1. Y₂MgP (R3̄m): r²SCAN+rVV10 bulk resistivity times mean free path along the axis where the product is largest 48.4 ×10⁻¹⁶ Ω m²
2. BaCrSbO6 (P312): HSE calculated energy gap 2.5 eV
3. Ni5Pt4Au (P4/mmm): r²SCAN average Bader charge of Ni 0.41 e, average Bader charge of Pt -0.43 e, average Bader charge of Au -0.34 e
4. PtAgAu14 (Amm2): r²SCAN electronic DOS at the Fermi energy 0.36 per eV per atom
5. InCr(BF₄)F₂ (P1): r²SCAN+U stiffness matrix element C44 8.8 GPa, stiffness matrix element C55 14.6 GPa, stiffness matrix element C66 13.0 GPa, stiffness matrix element C14 4.5 GPa, stiffness matrix element C15 1.4 GPa, stiffness matrix element C16 4.8 GPa
6. La4Ge2N (I4/mmm): RPBE DFT (RPBE) adsorption energy for N* -0.95 eV
7. ZnGeF6 (R-3): r²SCAN band gap pressure coefficient 46.3 meV/GPa, calculated volume deformation potential of the band gap a_V -1.46 eV, calculated V(∂E_g^dir/∂V) -1.53 eV, bulk modulus −V(∂P/∂V) 31.5 GPa
8. Ta₅VCo₁₀ (Immm): GGA-PBEsol DOS within ~0.4 eV of E_F 0.968 states/eV per atom, spin polarization P close to the Fermi level 3.09 %, maximum zone-centre vibrational frequency of the computational cell 282.6 cm^-1, largest local spin magnetic moment μ_spin 0.304 Bohr magnetons, energy relative to the composition-weighted average of V₃Co₅ and Ta₃Co₅ in their Cmmm forms -10.35 meV per atom
9. Cu₂HgSnS₄ (I4̄2m), mobile electrons: r²SCAN + SOC (remark: The undoped crystal's own electrons and holes change the coefficient by 10 μV/K or more up to 10¹⁸ per cm³ at 300 K, up to 10¹⁹ at 600 K and up to 10¹⁹ at 900 K, and the second set's often at heavier doping and lower temperature too. Those values hang on the gap, and on giving electrons and holes the same relaxation time. r2SCAN usually makes a gap too narrow. HSE06 gives these bands a gap of 0.70 eV) maximum power factor per unit relaxation time (PF/τ) for Seebeck magnitudes ≥ 100 μV/K at 900 K 7.3 ×10¹⁰ W/(m K² s)
10. Mg₂SiO₄ (Cmc2₁), Na-for-Si substitution, site fraction 1/6: r²SCAN (remark: doubtful) total magnetization of the cell 3 Bohr magnetons
11. Na2TcF7 (C2/c): r²SCAN Tc 4d electron count per atom (filled states) 4.2, Tc 4d-band center vs. VBM (occupied states) -4.48 eV, F 2p electron count per atom (filled states) 5.6, F 2p-band center vs. VBM (occupied states) -3.69 eV
12. Ta₃Al (Cmcm), (001) facet, film thickness 4.7 Å: optB88-vdW (remark: doubtful: it includes the strain energy of another functional's geometry) E_surf 2.3 J/m^2
13. CaIn₁₅Sn₄ (P4/mmm): r²SCAN compression modulus 40 GPa
14. RhPt₃Ga₂ (Pmc2₁): r²SCAN ω_p 3.29 eV, Fermi-surface rms average of v_F 3.86 ×10⁵ m/s, ρ_0 × λ 19.2 ×10⁻¹⁶ Ω m², min. plasma freq. 2.81 eV, largest principal value of ω_p 4.05 eV, resistivity–mean free path product along the best axis 13.6 ×10⁻¹⁶ Ω m²
15. PbGe₂ (I4₁/amd): HSE DOS within ~0.2 eV of E_F 0.108 states/eV per atom
16. Ba₁₂Au₆Sn (Im3̄): r²SCAN saturation magnetisation μ_0M_s 0.004 T, spin polarization ratio at the Fermi level -3 %